monoclinic CuAl(10-1) on cubic KMgF3(100), fit 2 by r2SCAN+rVV10 with HSE06 band edges (remark: this method failed a lab check: a barrier's change between two metals on one substrate) => electron barrier 2.73 eV, hole barrier 7.07 eV
Sr3AuIn (C2/m) by r²SCAN => absorption of a small sphere in water (400 to 700 nm) 41 μm²/μm³, absorption of a small sphere in water (700 to 1350 nm) 7.0 μm²/μm³
Al3Mg on amorphous Al2O3 by r²SCAN (remark: a learned potential made the glass) => work function of the parted electrode 3.729 eV, unrelaxed work of separation 1.648 J/m²
tetragonal intermetallic V5Mo2 (I4/mmm), pressurized to 2.5 GPa by AM05 => density of states within about 0.2 eV of the Fermi level 1.200 states/eV per atom
Rb2Pu2O7 (Imma) by r2SCAN+U => net spin moment (with spin-orbit coupling) 3.80 μB per formula unit
monoclinic Rb3LiNp2S6 (rubidium lithium neptunium sulfide) (C2/m) by r2SCAN+rVV10 => mean electron mass 11.00 electron masses
I-42d AgInSe2(101) on I-42d AgGaTe2(101), fit 2 by r2SCAN+rVV10 with HSE06 band edges (remark: not checked against measurements) => valence offset (film less substrate) -0.56 eV, conduction offset (film less substrate) -0.74 eV
Mg3MnS4 (P2/c) by r²SCAN => mean phonon frequency (Mg) 222 cm-1, mean phonon frequency (Mn) 132 cm-1, mean phonon frequency (S) 228 cm-1
(101)-oriented B19 MoPt surface, Mo-terminated, with Pt beneath by r²SCAN => surface energy 2.90 J/m²
bixbyite In2O3, C_In center, 24d: 0.28, 0, 0.25 by HSE => transition level above valence band (+1/0) 2.57 eV, transition level below conduction band (+1/0) 0.03 eV
monoclinic intermetallic MnFeNi4 (C2/m) by r²SCAN => mean Bader charge (Mn) 0.61 e, mean Bader charge (Fe) 0.40 e, mean Bader charge (Ni) -0.25 e
tetragonal intermetallic Ca2Ir4Ga3Sn (P-4m2) by r²SCAN => electrons per atom (filled shells, Sn 5s) 1.3, band centre from the Fermi level (filled shells, Sn 5s) -8.21 eV, electrons per atom (filled shells, Sn 5p) 2.6, band centre from the Fermi level (filled shells, Sn 5p) -4.06 eV
YbMgSn (P-62m), electrons by r2SCAN+SOC (remark: The undoped crystal's own electrons and holes change the coefficient by 10 μV/K or more up to 10²⁰ per cm³ at 300 K, up to 10²¹ at 600 K and up to 10²¹ at 900 K, and the second set's often at heavier doping and lower temperature too. Those values hang on the overlap, and on giving electrons and holes the same relaxation time. r2SCAN can close a real gap) => Seebeck coefficient at 900 K (doping 1e+18 per cm³) -91 μV/K, Seebeck coefficient at 900 K (doping 1e+19 per cm³) -91 μV/K, Seebeck coefficient at 900 K (doping 1e+20 per cm³) -90 μV/K, Seebeck coefficient at 900 K (doping 1e+21 per cm³) -80 μV/K
orthorhombic CrIrO4 (chromium iridium oxide) (Cmmm) by r2SCAN+U => magnetisation 0.31 T, spin polarisation at Fermi level 1 %
hexagonal intermetallic LuPt5 (P6/mmm) by SCAN => density of states within about 0.2 eV of the Fermi level 0.682 states/eV per atom
calcite-type VBO3 by HSE => energy of formation -2.68 eV per atom
CdMg3ZnS2Te3 (Cm), -1.6% biaxial strain in the (001) plane by HSE => computed band gap 2.10 eV
hexagonal In2Se3(10-10) on cubic BaSnO3(110) by r2SCAN+rVV10 with HSE06 band edges => valence offset (film less substrate) 1.81 eV, conduction offset (film less substrate) 1.09 eV
tetragonal BaAgCuSiTe4 (I-4) by r²SCAN => shear modulus 11 GPa, Young's modulus 29 GPa
tetragonal intermetallic Nb5VMn4 (P4/mmm) by r²SCAN => bulk modulus 212 GPa
cubic BeTe (beryllium telluride) (F-43m) by DFT-LDA => energy of formation -0.36 eV per atom
monoclinic Ca3Nd2PuN6 (calcium neodymium plutonium nitride) (C2/m) by r²SCAN => volume 15.6 Å³ per atom
tetragonal ordered Hf1.5Zr0.5Rh (P4mm), Nb_Zr center, on 1 of 4 sublattice sites by optB88-vdW (remark: doubtful: it includes the strain energy of another functional's geometry) => substitution energy 0.42 eV
orthorhombic Si2ON2 (Cmc2_1), N_O center by r2SCAN with HSE06 band edges => unpaired electrons (charge 0) 1, unpaired electrons (charge -1) 0.00